Computed values

| Crystal | Functional | net spin moment [Bohr magnetons per atom] |
|---|---|---|
| monoclinic diboron trisulfide | DFT (r2SCAN) | 0.00 |